Calculated properties

Q: What does HSE06 hybrid DFT give for KCaRuCl6 in P-31c?
A: The sizes of the largest moments within atomic spheres (Ru) is 0.77 μB.

Q: What does r2SCAN+U give for FeCu₂SbO₆ in P1, triclinic?
A: The elastic constant (C44) is 64.1 GPa, the elastic constant (C55) is 76.9 GPa, the elastic constant (C66) is 65.4 GPa, the elastic constant (C14) is -17.2 GPa, the elastic constant (C15) is 4.5 GPa and the elastic constant (C16) is 7.8 GPa.

Q: What does HSE06 hybrid DFT give for Nb₄Li₂O₁₁ in C2/m, monoclinic?
A: The electronic permittivity is 3.71, the refractive index is 1.93, the birefringence is 0.172, the reflectance below the gap is 0.100 and the electronic polarisability is 25.2 Å³ per formula unit.

Q: What does r2SCAN+D3(BJ) give for Ti2TaS2Se4 in P3m1?
A: The density is 5.567 g/cm³, the mean distance to the nearest neighbour is 2.530 Å, the lattice constant a is 3.416 Å, the lattice constant c is 19.38 Å and the mean distance from the Ta site to its 6 nearest neighbours is 2.492 Å.

Task: estimate the PBEsol+U result for Ru₂CaBa₃O₉ in P3̄m1, trigonal.
Answer: strongest infrared line 519 cm-1, strongest infrared line's intensity 4337 km/mol, total infrared intensity 19481 km/mol and highest polar longitudinal frequency 758 cm-1

Task: estimate the r2SCAN+rVV10 result for Ti₂AlN(0001) (P6₃/mmc) grown on B₆O(101̄1) (R3̄m) (remark: this method failed a lab check: work of separation).
Answer: work of separation 5.33 J/m²

Task: estimate the r2SCAN meta-GGA result for Al₅Fe₂Ti in I4/mmm, tetragonal.
Answer: energy of formation -0.33 eV per atom

Task: estimate the SevenNet-0 (machine-learned potential) result for ZrVCoSi2 in I-4m2.
Answer: volume 14.6 Å³ per atom

Q: What does r2SCAN meta-GGA give for Hf₃Ge₂ in P4/mbm, tetragonal (calculated at 300 K)?
A: The frequency below which heat is carried (50%) is 60 cm-1 and the frequency below which heat is carried (90%) is 108 cm-1.

Q: What does r2SCAN meta-GGA give for AlB₁₂C₂ in Cm, monoclinic (calculated at 600 K)?
A: The frequency below which heat is carried (50%) is 149 cm-1 and the frequency below which heat is carried (90%) is 433 cm-1.

Q: What does HISS give for Ga₃Sc₂La in P4/mmm, tetragonal?
A: The volume is 21.2 Å³ per atom.

Task: estimate the r2SCAN+rVV10 result for AlAuTe₂ in I4̄2d, tetragonal.
Answer: bulk modulus 59 GPa

Task: estimate the r2SCAN+rVV10 result for AsSe2 in P21.
Answer: lattice thermal conductivity along a at 300 K by the Boltzmann equation in r2SCAN 1.10 W/(m K), lattice thermal conductivity along b at 300 K by the Boltzmann equation in r2SCAN 0.73 W/(m K), lattice thermal conductivity along c at 300 K by the Boltzmann equation in r2SCAN 1.22 W/(m K), free path beyond which half of the heat is carried at 300 K by the Boltzmann equation in r2SCAN 24.0 nm, mean lattice thermal conductivity with one isotope of each element at 300 K by the Boltzmann equation in r2SCAN 1.06 W/(m K) and share of the heat-carrying phonons' scattering that is by four-phonon collisions at 300 K by the Boltzmann equation in r2SCAN 7.0 %

Q: What does r2SCAN meta-GGA give for RbAcCuO3 in C2/m?
A: The electron density of states mass is 7.7 m_e, the effective density of conduction states at 300 K is 5.4e+20 per cm³, the distance to the next conduction band of its spin is 0.00 eV, the hole mass is 0.80 m_e, the hole density of states mass is 4.6 m_e and the effective density of valence states at 300 K is 2.5e+20 per cm³.

Task: estimate the r2SCAN+rVV10 result for CdSiAs₂(110) (I4̄2d) grown on GaAs(110) (F4̄3m).
Answer: work of separation 1.51 J/m², shortest distance across 2.40 Å and interface dipole -0.0870 eV

Task: estimate the r2SCAN meta-GGA result for orthorhombic SnCa₂ (calculated at 600 K).
Answer: frequency below which heat is carried (50%) 39 cm-1 and frequency below which heat is carried (90%) 112 cm-1

Task: estimate the DD-RSH-CAM result for a neutral vacant mercury site in β-HgB₄O₇ (48-atom supercell).
Answer: calculated widest gap near the Fermi level 4.269 eV, calculated gap between filled and empty levels 3.356 eV, net spin moment of the cell 2 μB and largest spin moment on one atom 0.478 μB

Q: What does r2SCAN with HSE06 band edges give for a vacant potassium site in AgK₂Sb₃O₉ in Pn3̄, cubic (remark: further charges may be stable)?
A: The transition level above valence band (0/-1) is 1.26 eV and the transition level below conduction band (0/-1) is 1.66 eV.

Q: What does r2SCAN meta-GGA give for ZnCo₂Ge₂ in Pmma, orthorhombic?
A: The field gradient Vzz (Zn) is 5.15 ×10²¹ V/m², the field gradient's asymmetry (Zn) is 0.22, the quadrupole coupling size (Zn) is 15.2 MHz and the highest NQR line (Zn) is 4.51 MHz.

Task: estimate the r2SCAN meta-GGA result for MgCaP in I4/mmm, tetragonal.
Answer: states at the Fermi level per eV per atom of its element (Ca 3d) 0.099 and states at the Fermi level per eV per atom of its element (P 3p) 0.072

Task: estimate the r2SCAN meta-GGA result for MnMo2S4 in C2/m.
Answer: electron density of states mass 6.0 m_e, effective density of conduction states at 300 K 3.7e+20 per cm³, distance to the next conduction band of its spin 0.00 eV, hole mass 0.92 m_e, hole density of states mass 2.5 m_e and effective density of valence states at 300 K 9.9e+19 per cm³

Task: estimate the r2SCAN and r2SCAN+rVV10 result for CdI2-type SiS₂.
Answer: electronic permittivity 6.22, ionic permittivity 4.46, refractive index 2.49, birefringence 0.585, reflectance below the gap 0.183 and electronic polarisability 8.33 Å³ per formula unit

Task: estimate the TPSS result for a free-standing 2D crystal of SnTeS₄ in Pmn2₁, orthorhombic (1-layer).
Answer: hole mass (harmonic mean over directions) 0.511 m_e

Task: estimate the r2SCAN meta-GGA result for Zr5C4N in Immm.
Answer: states at the Fermi level per eV per atom of its element (Zr 4d) 0.19, states at the Fermi level per eV per atom of its element (C 2p) 0.14 and states at the Fermi level per eV per atom of its element (N 2p) 0.081

Q: What does r2SCAN+rVV10 give for LaHfSbO6 in C2/c?
A: The density is 7.02 g/cm³, the energy above competing phases is 78 meV/atom and the cohesive energy is 6.39 eV/atom.

Task: estimate the r2SCAN meta-GGA result for Sn₃IrLa in Pmn2₁, orthorhombic.
Answer: energy of formation -0.63 eV per atom

Task: estimate the r2SCAN meta-GGA result for Au₃CaGe₂ in C2/m, monoclinic.
Answer: volume 19.5 Å³ per atom

Q: What does RPA@r2SCAN give for Pt2SeS in Fmmm?
A: The energy of formation is -0.40 eV per atom.

Task: estimate the r2SCAN meta-GGA result for NiZrScSi₂ in C2/m, monoclinic.
Answer: plasma frequency 2.94 eV, rms Fermi velocity 3.48 ×10⁵ m/s, resistivity times mean free path 21.4 ×10⁻¹⁶ Ω m², lowest plasma frequency 2.69 eV, highest plasma frequency 3.27 eV and resistivity times mean free path along best axis 17.4 ×10⁻¹⁶ Ω m²

Q: What does r2SCAN+rVV10 give for W₂TaSe₂S₄ in P3m1, trigonal?
A: The states at the Fermi level is 0.13 per eV per atom.

Q: What does r2SCAN+U, at the ground state's structure give for Al₂MgLa₂O₇ in P4̄2₁m, tetragonal?
A: The estimated depth of Ce³⁺'s 5d level below the conduction band is 0.36 eV.

Task: estimate the r2SCAN meta-GGA result for ordered ZnGa₀.₇₅Al₀.₂₅ in C2/m, monoclinic.
Answer: width of hyperbolic range 0.00 eV and mean interband ε2 from 800 to 2500 nm 72